Simulation summary

[DFT-PBEsol] hcp indium: unit cell volume (2 atoms) = 51.38 Å³
[OFR2] Ag3Mg4Rh2 (P-3m1): volume of the conventional unit cell = 143.5 Å³, number of formula units Z = 1
[rev-vdW-DF2] InN2P (Pmmn): unit cell volume (Z = 2) = 126.5 Å³
[r²SCAN+D3(BJ)] HfTiVSe6 (Cm): volume of the unit cell = 403.9 Å³, number of atoms in the cell = 18
[DFT-PBEsol] TiSi6C7 (R3m): unit cell volume (hexagonal axes) = 448.6 Å³, number of formula units Z = 3
[DFT-PBEsol] beta-GaNi: cell volume = 23.72 Å³, number of formula units Z = 1
[DFT-PBEsol] Y2ScInN4 (Pmm2): unit cell volume (8 atoms) = 104.9 Å³
[DFT-PBEsol] TaAs (tantalum arsenide) (P63/mmc): volume of the unit cell = 67.91 Å³, number of formula units Z = 2
[DFT-PBEsol] Be2Hg4Se5Te (Cm): unit cell volume = 597.4 Å³, number of atoms in the cell = 24, volume per atom = 24.89 Å³
[DFT (LDA)] Y31NbAg32 (Im-3m): unit-cell volume (Z = 2) = 2812 Å³
[DFT (r2SCAN)] CoCu3PdZn3 (R3m): unit-cell volume (hexagonal axes) = 302.4 Å³, number of atoms in the cell = 24
[DFT-PBEsol] CuRhScSi2 (F222): unit cell volume (Z = 4) = 294.2 Å³, volume per atom = 14.71 Å³
[r²SCAN+U] CrO3V (P63/mmc): unit cell volume = 104.1 Å³, number of atoms in the cell = 10
[DFT (r2SCAN)] Ge2IrMnY (F222): unit cell volume (Z = 4) = 350.4 Å³
[r²SCAN+rVV10] BeHg2Te4Zn (I-42m): volume of the unit cell (Z = 2) = 474.1 Å³
[DFT-PBEsol] HfS4Sn (I-4): unit-cell volume (12 atoms) = 334.8 Å³, volume per atom = 27.90 Å³
[BEEF-vdW] ordered Sn1.5Ge0.5C (Cm): volume of the conventional unit cell (12 atoms) = 246.9 Å³, volume per atom = 20.58 Å³
[hybrid DFT (HSE06)] Al2CoCu4 (R-3m) (remark: doubtful): unit cell volume (hexagonal axes, Z = 3) = 268.5 Å³
[revPBE] Cs2HgCl4 (cesium tetrachloromercurate) (Pnma): unit-cell volume (28 atoms) = 1242 Å³, volume per atom = 44.36 Å³
[rVV10] ClCoSe (C2/m) (remark: doubtful: it relaxed to a cell whose proportions differ from the given one's by over 8%): cell volume = 231.4 Å³, number of formula units Z = 4, volume per atom = 19.28 Å³
[rigid-ion Morse (force field)] ordered Sn0.5Si0.5O2 (P21/c): volume of the unit cell (12 atoms) = 120.8 Å³, volume per atom = 10.07 Å³
[MACE-MPA-0 (machine-learned potential)] CuO (copper(II) oxide) (P42/mmc): volume of the unit cell = 44.75 Å³, number of atoms in the cell = 4
[DFT (r2SCAN)] Al8Ru (I4/mmm): cell volume (18 atoms) = 274.1 Å³
[hybrid DFT (HSE06)] normal spinel ZFO: unit cell volume (Z = 8) = 602.0 Å³